At the r2SCAN level, rhombohedral ScNb3P6O24 (R3) shows a rms displacement at 298 K (O, c) of 0.117 Å and a rms displacement at 298 K (O, perpendicular to c) of 0.112 Å.

At the r²SCAN+rVV10 level, monoclinic ScSbSe3 (P21/m) shows a rms displacement at 298 K (Se, a) of 0.102 Å, a rms displacement at 298 K (Se, b) of 0.096 Å and a rms displacement at 298 K (Se, c) of 0.106 Å.

According to r2SCAN, alpha-Ga4GeO8 (C2/m) has a rms displacement at 298 K (Ga, a) of 0.064 Å, a rms displacement at 298 K (Ga, b) of 0.056 Å, a rms displacement at 298 K (Ga, c) of 0.063 Å, a rms displacement at 298 K (Ge, a) of 0.068 Å, a rms displacement at 298 K (Ge, b) of 0.054 Å and a rms displacement at 298 K (Ge, c) of 0.059 Å.

According to r²SCAN+U, trigonal barium tantalum vanadium oxide Ba3Ta2VO9 (P-3m1) has a rms displacement at 298 K (Ba, c) of 0.075 Å, a rms displacement at 298 K (Ba, perpendicular to c) of 0.074 Å, a rms displacement at 298 K (Ta, c) of 0.051 Å, a rms displacement at 298 K (Ta, perpendicular to c) of 0.052 Å, a rms displacement at 298 K (V, c) of 0.058 Å and a rms displacement at 298 K (V, perpendicular to c) of 0.057 Å.

According to r²SCAN+rVV10, rhombohedral scandium indium zirconium selenide Sc3In3ZrSe8 (R-3m) has a rms displacement at 298 K (Sc, c) of 0.110 Å, a rms displacement at 298 K (Sc, perpendicular to c) of 0.091 Å, a rms displacement at 298 K (In, c) of 0.181 Å, a rms displacement at 298 K (In, perpendicular to c) of 0.162 Å, a rms displacement at 298 K (Zr, c) of 0.104 Å and a rms displacement at 298 K (Zr, perpendicular to c) of 0.092 Å.

According to r2SCAN, orthorhombic potassium scandium oxide K5ScO4 (Pmmn) has a rms displacement at 298 K (K, a) of 0.156 Å, a rms displacement at 298 K (K, b) of 0.131 Å, a rms displacement at 298 K (K, c) of 0.137 Å, a rms displacement at 298 K (Sc, a) of 0.112 Å, a rms displacement at 298 K (Sc, b) of 0.104 Å and a rms displacement at 298 K (Sc, c) of 0.100 Å.

According to r2SCAN, orthorhombic PrPS (Pnma) has a rms displacement at 298 K (S, a) of 0.079 Å, a rms displacement at 298 K (S, b) of 0.075 Å and a rms displacement at 298 K (S, c) of 0.085 Å.

At the r²SCAN+U level, CoCuO2 delafossite shows a rms displacement at 298 K (Cu, c) of 0.055 Å, a rms displacement at 298 K (Cu, perpendicular to c) of 0.098 Å, a rms displacement at 298 K (Co, c) of 0.052 Å, a rms displacement at 298 K (Co, perpendicular to c) of 0.050 Å, a rms displacement at 298 K (O, c) of 0.059 Å and a rms displacement at 298 K (O, perpendicular to c) of 0.064 Å.

At the r2SCAN level, monoclinic scandium tin fluoride ScSnF7 (P21/c) shows a rms displacement at 298 K (Sc, a) of 0.074 Å, a rms displacement at 298 K (Sc, b) of 0.072 Å, a rms displacement at 298 K (Sc, c) of 0.074 Å, a rms displacement at 298 K (Sn, a) of 0.071 Å, a rms displacement at 298 K (Sn, b) of 0.071 Å and a rms displacement at 298 K (Sn, c) of 0.066 Å.

At the r2SCAN level, monoclinic barium magnesium gallium nitride BaMg2Ga2N4 (Cm) shows a rms displacement at 298 K (Ba, a) of 0.081 Å, a rms displacement at 298 K (Ba, b) of 0.077 Å, a rms displacement at 298 K (Ba, c) of 0.082 Å, a rms displacement at 298 K (Mg, a) of 0.074 Å, a rms displacement at 298 K (Mg, b) of 0.068 Å and a rms displacement at 298 K (Mg, c) of 0.079 Å.

According to r²SCAN+U, Mg3CoO4 (Cmmm) has a rms displacement at 298 K (O, a) of 0.065 Å, a rms displacement at 298 K (O, b) of 0.065 Å and a rms displacement at 298 K (O, c) of 0.065 Å.

According to r²SCAN+rVV10, Sr4Te3Se (P2/c) has a rms displacement at 298 K (Se, a) of 0.105 Å, a rms displacement at 298 K (Se, b) of 0.105 Å and a rms displacement at 298 K (Se, c) of 0.105 Å.

At the r2SCAN level, hexagonal lanthanum beryllium indium sulfide La3BeInS7 (P63) shows a rms displacement at 298 K (S, c) of 0.097 Å and a rms displacement at 298 K (S, perpendicular to c) of 0.096 Å.

At the r2SCAN level, monoclinic yttrium tungsten nitride YWN3 (C2/c) shows a rms displacement at 298 K (N, a) of 0.088 Å, a rms displacement at 298 K (N, b) of 0.094 Å and a rms displacement at 298 K (N, c) of 0.087 Å.